Calculated properties

Compound; Symmetry; Theory; Peak p-type ZT at 900 K with the lattice thermal conductivity scaled from 300 K
monoclinic BaS₄Sn₃; Pm; derived from AMSET without the carriers' screening of phonons (r2SCAN's bands fitted to HSE06's, with spin-orbit coupling), and from the phonons' Boltzmann equation (r2SCAN+rVV10); 0.711